Calculated properties

Calculations on B4OsW (Pmmn) with r²SCAN yield a unit cell volume of 110.4 Å³, a number of formula units Z of 2 and a volume per atom of 9.200 Å³. With r2SCAN+SOC, we obtain for Au2Hg2S5Sc2Te (P1) a unit cell volume of 309.5 Å³ and a number of atoms in the cell of 12. With GGA-PBE, we obtain for CFe3NiTb (P6/mmm) a unit cell volume of 148.7 Å³ and a number of atoms in the cell of 12. With r2SCAN+U, we obtain for Bi2CoO6 (Pnnm) a unit cell volume (18 atoms) of 241.4 Å³.